First-principles data

crystal  space group  functional  result
L12 YIn₃  -  DFT-r2SCAN  unit cell volume 98.32 Å³; number of atoms in the cell 4
VWPt₂  Cmmm  DFT (LDA)  unit-cell volume 113.7 Å³; number of atoms in the cell 8